Computed values

[DFT-r2SCAN] cubic KBiO3 [Pn-3], K 2p, reference: potassium, in space group 229: electron binding energy with the valence band edge E_v taken as zero = 291.01 eV, shift in binding energy = -3.59 eV, initial-state term of the binding energy shift ΔE_B = -4.90 eV, final-state relaxation component of ΔBE = 1.32 eV
[DFT-r2SCAN] ScNiAl [Pnma]: lightness in the CIE L*a*b* color space = 80, a* coordinate in CIELAB color space = -4, CIELAB b* (+ yellow, − blue) = 4, metric chroma C*_ab = 5